Computed values

r2SCAN shifted to the HSE06 gap run on cubic RhLaF6 (Fm-3m, cubic) finished: onset of direct absorption at 10 per μm = 6.54 eV, direct absorption at 589 nm = 0.00 per μm, efficiency of an ideal solar cell 0.5 μm thick by direct absorption = 0.0 %
r2SCAN+rVV10 shifted to the HSE06 gap run on cubic N2H8S (Fm-3m, cubic) finished: onset of direct absorption at 10 per μm = 5.37 eV, direct absorption at 589 nm = 0.00 per μm, efficiency of an ideal solar cell 0.5 μm thick by direct absorption = 0.0 %
r2SCAN+rVV10 shifted to the HSE06 gap run on Ag2CuPuCl8 (P-1) finished: onset of direct absorption at 10 per μm = 1.67 eV, efficiency of an ideal solar cell 0.5 μm thick by direct absorption = 31.5 %
r2SCAN+U shifted to the HSE06 gap run on cubic CrNaK2F6 (Fm-3m, cubic) finished: onset of direct absorption at 10 per μm = 8.82 eV, direct absorption at 589 nm = 0.00 per μm, efficiency of an ideal solar cell 0.5 μm thick by direct absorption = 0.0 %
r2SCAN shifted to the HSE06 gap run on cubic FeCaNaH6 (F-43m, cubic) finished: onset of direct absorption at 10 per μm = 5.41 eV, direct absorption at 589 nm = 0.00 per μm, efficiency of an ideal solar cell 0.5 μm thick by direct absorption = 0.7 %
r2SCAN shifted to the HSE06 gap run on cubic AlTl2LiF6 (Fm-3m, cubic) finished: onset of direct absorption at 10 per μm = 5.61 eV, direct absorption at 589 nm = 0.00 per μm, efficiency of an ideal solar cell 0.5 μm thick by direct absorption = 0.0 %